Compound  Symmetry  Functional  300 K effective density of valence-band states N$_V$ [cm⁻³]  Spacing between the uppermost valence band and the next one of like spin [eV]  Absolute energy difference between the majority- and minority-spin VBMs [eV]
Co$_2$MnFe$_3$(PO$_4$)$_6$  R3  r²SCAN+U  3e+20  0.01  0.09
Mn$_5$W(PO$_4$)$_6$  P1  r²SCAN+U  8.2e+20  0.19  0.64
MgV4S8  P-1  DFT-r2SCAN  2.2e+19  0.35  0.34
Mn3Ti3Sb2O16  P1  r²SCAN+U  2.3e+20  0.02  1.41
MnP4O12  Pbcn  r²SCAN+U  1.6e+21  0.00  0.04
CsMgCrCl$_6$  P312  r²SCAN+U+rVV10  4e+20  0.07  0.36
LiCrV(PO$_4$)$_2$(OH)$_2$  P1  r²SCAN+U  2.2e+20  0.14  1.00
CrPO$_4$·H$_2$O  C2/c  r²SCAN+U  3.4e+20  0.15  0.95
Rb$_3$NaU$_3$Se$_8$  C2/m  r²SCAN+rVV10  3.4e+20  0.01  1.18
TlPuCl6  R-3  r²SCAN+rVV10  4e+20  0.29  0.05
Fe$_2$ScO$_2$(BO$_3$)  Pbam  r²SCAN+U  5.6e+20  0.00  0.16
VP$_3$O$_9$  Cc  r²SCAN+U  8.7e+20  0.00  1.92
C6H13Cl2Fe2NO11  Cc  r²SCAN+U+rVV10  4.6e+20  0.00  0.05
Na$_3$RhF$_7$  Cm  DFT-r2SCAN  6.2e+20  0.03  0.24
VO(HPO$_4$)·4H$_2$O  P-1  r²SCAN+U+rVV10  4.4e+20  0.00  1.70
Li$_2$CdCoF$_6$  R3  r²SCAN+U  3.7e+21  0.00  0.85
CsEu(CO$_3$)$_2$  C2/c  DFT-r2SCAN  1.4e+20  0.00  0.34
Ba2CaCr2F14  P2/c  r²SCAN+U  6e+20  0.00  0.29
MgRu2O8  P1  r²SCAN+rVV10  9.2e+20  0.11  1.63
CmSb5O12  R-3m  DFT-r2SCAN  5.9e+20  0.00  0.10
CaFe$_2$NpO$_6$  P1  r²SCAN+U  7.8e+20  0.88  0.03
AmSn$_3$I$_8$  P3m1  r²SCAN+rVV10  6.8e+19  0.00  1.67
Rb$_4$SrPu$_3$O$_{12}$  Im-3m  DFT-r2SCAN  3.5e+19  0.26  1.22
V2OF5  P1  r²SCAN+U  7.5e+20  0.00  2.82